Q: What does r2SCAN meta-GGA give for tetragonal Zr4TiNi (No. 124)?
A: The states at the Fermi level is 1.38 per eV per atom.

Task: estimate the r2SCAN meta-GGA result for Sn at the Co position in hexagonal Co3Si (No. 194) (1/18 substitution).
Answer: lattice constant a 4.973 Å, lattice constant c 3.973 Å, mean distance from the doped site to its 12 nearest neighbours 2.560 Å and change in volume per atom 4.507 %

Q: What does r2SCAN+U+rVV10 shifted to the HSE06 gap give for CoMoSeO6 (P21212)?
A: The onset of direct absorption at 1 per μm is 4.07 eV, the calculated onset above band gap is 0.28 eV, the onset of direct absorption at 10 per μm is 4.32 eV, the direct absorption at 589 nm is 0.00 per μm and the efficiency of an ideal solar cell 0.5 μm thick by direct absorption is 0.0 %.

Task: estimate the r2SCAN meta-GGA result for orthorhombic CaScPt2Ga4 (No. 38).
Answer: shear modulus 47.2 GPa, Young's modulus 123 GPa, Poisson ratio 0.31, density 8.82 g/cm³, hydrostatic bulk modulus 104 GPa and universal anisotropy index 0.85

Task: estimate the PET-OMat-S (machine-learned potential) result for Ni2Au2Sn3 (Amm2).
Answer: lowest optical phonon at the zone centre (negative if imaginary) 16.71 cm⁻¹

Q: What does r2SCAN with HSE06 band edges give for Mg vacancy in MgSb2O4 (P42/mbc) (remark: further charges may be stable)?
A: The unpaired electrons (charge -1) is 1 and the unpaired electrons (charge -2) is 0.00.

Q: What does DFT (PBEsol) give for omega-titanium ([0001] axis strained uniaxially by +1%) (remark: doubtful: the average over energy may be far from the value at the Fermi level itself, and can even change the other way)?
A: The density of states within about 0.2 eV of the Fermi level is 0.998 states/eV per atom.

Q: What does r2SCAN with HSE06 band edges give for Nb5Si3 on SiGe(001)?
A: The electron barrier is 0.468 eV and the hole barrier is 0.566 eV.

Task: estimate the r2SCAN meta-GGA result for Au in dilute solid solution in tetragonal Cr3PdN (No. 115) (remark: it replaces Pd).
Answer: heat of solution at saturation -0.14 eV and change of volume 2.6 Å³ per solute atom

Task: estimate the r2SCAN+rVV10 with HSE06 band edges result for WN(0001) on SrZnO2(001) (remark: this method failed a lab check: a barrier's change between two metals on one substrate).
Answer: electron barrier 0.21 eV and hole barrier 3.64 eV

Q: What does r2SCAN+rVV10 give for tetragonal AgIn5Se8 (No. 111) (at T = 300 K)?
A: The median speed (heat carriers along the best direction) is 1.0 km/s and the median lifetime (heat carriers along the best direction) is 13 ps.

Task: estimate the r2SCAN meta-GGA result for tetragonal Sc4AuIn3 (No. 123).
Answer: reflectance (450 nm) 49 %, reflectance (550 nm) 48 %, reflectance (633 nm) 48 % and reflectance (650 nm) 48 %

Task: estimate the r2SCAN meta-GGA result for orthorhombic trilithium niobate (No. 31) (at T = 300 K).
Answer: lattice thermal conductivity 13 W/(m K), isotopically pure lattice thermal conductivity 13 W/(m K), lattice thermal conductivity in 100 nm grains 8.0 W/(m K), lattice thermal diffusivity 4.7 mm²/s, isochoric heat capacity 2.69 MJ/(m³ K) and heat capacity weighted anharmonic linewidth percent of frequency 1.5

Task: estimate the r2SCAN+rVV10 result for orthorhombic BiPtTe (No. 31).
Answer: formation energy -0.35 eV per atom

Q: What does r2SCAN+rVV10 give for monoclinic CsGaTe2(11-1) (No. 15) (terminated by Cs over Te and Cs2Te2)?
A: The surface energy is 0.38 J/m².

Q: What does r2SCAN+rVV10 give for P41212 SiO2(001) on Fd-3m C(100)?
A: The work of separation is 3.28 J/m², the shortest distance across is 1.40 Å and the interface dipole is 1.15 eV.